DFT (r2SCAN) run on hexagonal Cu3Zn (P6_3/mmc), Ni-on-Zn substitution, 1/6 substitution finished: lattice constant a = 5.110 Å, lattice constant c = 4.175 Å, mean distance from the doped site to its 12 nearest neighbours = 2.536 Å, change in volume per atom = -1.121 %
BEEF-vdW run on tetragonal ordered Hg0.6Zn0.4Te (I-4m2) (remark: doubtful: the result may have an error that comes from the set-up or the analysis) finished: lowest optical phonon at the zone centre (negative if imaginary) = -62.99 cm⁻¹